| compound | space group | case | functional | phonon-limited resistivity at 300 K [μΩ cm] | experimental value |
|---|---|---|---|---|---|
| CaF2-type nickel disilicide | - | at 2 gigapascals | r2SCAN | 11 | NiSi2 (Fm-3m) at ambient pressure: resistivity = 50 μΩ cm |
| rock-salt TiN | Fm-3m | at 1.5 GPa | r2SCAN | 16 | TiN (face-centred cubic, Fm-3m) at ambient pressure: resistivity = 21.7 μΩ cm |
| Ta2WRe | Fm-3m | - | r2SCAN | 5 | - |
| hcp hafnium | No. 194 | - | r2SCAN | 27 | resistivity = 35.5 μΩ cm (hcp) |